DFT results

Crystal & Symmetry & System & Theory & Remark & Result \\
\hline
Sc2PdPt & Amm2 & - & r²SCAN, for the best-conducting or the mean polarisation & above a zero of ε1 at 1.59 eV that is too damped to count & lowest plasmon energy (best-conducting or mean polarization) 11.48 eV \\
CaTiN2 & Pmmn & - & HSE06 & - & calculated VBM–CBM gap 1.80 eV \\
YBC & C2/m & - & r²SCAN & - & formation energy ΔE$_{cp}$ relative to the most competing phases 25 meV per atom \\
ZrRuNiSi$_{2}$ (zirconium ruthenium nickel silicide) & I$\bar{4}$m2 & (100) surface plane, slab thickness = 3.8 Å & PBE & doubtful & DOS near E$_{F}$ (about ±0.2 eV) 0.437 states/eV per atom \\